CdGa4As4S (R3m), N on S's site by r2SCAN with HSE06 band edges → acceptor ionization energy (0/1-) 0.04 eV, (0/1-) level's depth below the conduction band minimum 1.20 eV
Ag18MnN6Se5O18 (P1, No. 1) by HSEsol (remark: the magnetic order is undecided) → total magnetic moment per atom 0.0 μB/atom
SiLaOxNy glass (Si:La = 63:37, O:N = 70:30) by r2SCAN+rVV10 (remark: a learned potential made the glass) → mass density (ρ) 4.33 g/cm³
ZnTe(110) covered by Mo by r2SCAN with HSE06 band edges (remark: this method failed a lab check: a barrier's change between two contacts on one III–V crystal; this method failed a lab check: a barrier's change between two nitrides or other such compounds on Si or Ge) → E_c − E_F at the interface 0.968 eV, E_F − E_v at the interface 0.991 eV
AgRhF6 (P21/c, No. 14) by r2SCAN → Ag magnetic moment 0.46 μB, Rh magnetic moment 0.70 μB
Sc2PdSi3 (P6/mmm) by r2SCAN → ε_2^inter(3 eV) 15, ε_2^inter(5 eV) 9.0
podlesnoite (BaCa2(CO3)2F2) by HSE06 → calculated direct band gap 6.83 eV
ordered Cd0.2Zn0.8Se0.8S0.2(1 0 0) (Imm2, No. 44), terminated by CdZn4Se4S over CdZn4Se4S by r2SCAN → surface formation energy 0.4 J/m^2